Computed values

With r2SCAN shifted to the HSE06 gap, we obtain for trigonal NpYLaO$_6$ (P-31c) a refractive index at 589 nm (across c) of 2.09 and a refractive index at 589 nm (along c) of 1.96.
With r2SCAN shifted to the HSE06 gap, we obtain for orthorhombic perovskite TiMgO$_3$ (Pnma) a refractive index at 589 nm (along a) of 2.33, a refractive index at 589 nm (along b) of 2.29 and a refractive index at 589 nm (along c) of 2.30. Experimentally, TiMgO3 (geikielite, R-3) has a refractive index of 2.28 (at 589 nm, in the basal plane) and a refractive index of 1.95 (at 589 nm, along c).